Simulation summary

1. S3 Sb4 Se3 (Pmc2<sub>1</sub>): r2SCAN+rVV10 conventional cell volume 535.4 Å³, number of formula units Z 2, volume per atom 26.77 Å³
2. Mo2WMn6Pt3 (C2/m): MACE-MPA-0 (machine-learned potential) volume of the conventional unit cell (24 atoms) 336.4 Å³
3. MoO3 (P4/ncc): HSE unit cell volume 224.6 Å³, number of formula units Z 4
4. Nb1 O4 V1 (Cmmm): MACE-MPA-0 (machine-learned potential) conventional cell volume (12 atoms) 139.6 Å³
5. β-tungsten diphosphide: PET-OMAD-S (machine-learned potential) conventional cell volume 174.2 Å³, number of formula units Z 4
6. stannite copper cadmium germanium selenide (I-42m): GAM cell volume 408.1 Å³, number of formula units Z 2
7. Pb3 S2 Se1 (Cmcm): r2SCAN+rVV10 volume of the conventional unit cell 652.4 Å³, number of formula units Z 4
8. K3 Nb2 O9 Ta1 (P4/mmm): r²SCAN unit-cell volume (Z = 1) 191.5 Å³
9. AlBPN (Pmc21): GGA-PBEsol unit-cell volume 92.36 Å³, number of atoms in the cell 8
10. Rh1 Sc1 Ti1 (P-62m): r²SCAN conventional cell volume 162.2 Å³, number of atoms in the cell 9
11. Ti<sub>3</sub>CdC<sub>2</sub> MAX phase: r²SCAN unit cell volume 160.1 Å³, number of formula units Z 2
12. HfZrSe4 (Pmmn): SevenNet-0+D3(BJ) (machine-learned potential) unit cell volume (12 atoms) 276.2 Å³, volume per atom 23.01 Å³